DFT results

Q: What does GGA-PBEsol give for trigonal Co-Al-Ni compound Co3AlNi2 in P3m1, #156?
A: The cell volume V (6 atoms) is 65.11 Å³.

Q: What does GFN1-xTB (tight binding) give for tetragonal ordered In0.25Ga0.5Al0.25As in P-4m2, #115?
A: The cell volume V (8 atoms) is 190.8 Å³.

Q: What does HSE06 give for CMn2 in P-3m1?
A: The cell volume V is 33.21 Å³ and the number of formula units Z is 1.

Q: What does r²SCAN give for tetragonal Ti-Pd compound Ti3Pd5 in P4/mmm, #123?
A: The cell volume V is 122.8 Å³, the number of formula units Z is 1 and the volume per atom is 15.35 Å³.

Q: What does SevenNet-l3i5 (machine-learned potential) give for cubic hafnium silicate (HfSiO4) in F-43m, #216?
A: The cell volume V (24 atoms) is 561.2 Å³.

Task: estimate the r²SCAN+SOC result for W3Ta2C5 in P-6m2.
Answer: cell volume V 108.0 Å³ and number of atoms in the cell 10

Task: estimate the r²SCAN result for monoclinic thallium palladium mercury chloride (Tl2PdHgCl6) in C2/m, #12.
Answer: cell volume V 577.2 Å³ and number of formula units Z 2

Q: What does r²SCAN give for hexagonal tantalum tin selenide (TaSnSe2) in P63/mmc, #194?
A: The cell volume V is 188.8 Å³ and the number of atoms in the cell is 8.

Task: estimate the r²SCAN+SOC result for rhombohedral InZrSeS in R3m, #160.
Answer: cell volume V (hexagonal axes) 296.9 Å³ and number of atoms in the cell 12

Q: What does r²SCAN0 give for AlGeO3 in C2/m?
A: The cell volume V (Z = 4) is 207.6 Å³.

Q: What does revPBE give for rhombohedral TiTaCN in R3m, #160?
A: The cell volume V (hexagonal axes, 12 atoms) is 128.2 Å³.

Task: estimate the r²SCAN result for tetragonal nickel rhodium telluride (Ni3RhTe2) in P4mm, #99.
Answer: cell volume V 92.28 Å³ and number of formula units Z 1